Mg<sub>2</sub>MnRuAl<sub>2</sub> [Cmmm] / MACE-MPA-0 (machine-learned potential) / volume of the unit cell (Z = 2): 226.2 Å³
SmCrO4 [I41/amd] / GGA-PBE / unit-cell volume (24 atoms): 340.8 Å³
MgAg<sub>2</sub>SnTe<sub>3</sub>Se [Cm] / HSE06 hybrid DFT / unit-cell volume: 513.1 Å³ / number of formula units Z: 2 / volume per atom: 32.07 Å³
Ge<sub>7</sub>Si [Pmm2] / GGA-PBE / volume of the conventional unit cell: 189.0 Å³ / number of formula units Z: 1 / volume per atom: 23.63 Å³
1T-TiS<sub>2</sub> [P-3m1] / r²SCAN+rVV10 / cell volume V: 57.82 Å³ / number of atoms in the cell: 3 / volume per atom: 19.27 Å³
CrRu [Pm-3m] / PET-OMat-S (machine-learned potential) / unit cell volume (2 atoms): 26.77 Å³
AuIn [P4/mmm] / PET-OMat-S (machine-learned potential) / cell volume V: 42.81 Å³ / number of formula units Z: 1
ordered AlP<sub>0.5</sub>As<sub>0.5</sub> [R3m] / r2SCAN meta-GGA / unit-cell volume (hexagonal axes, 12 atoms): 259.7 Å³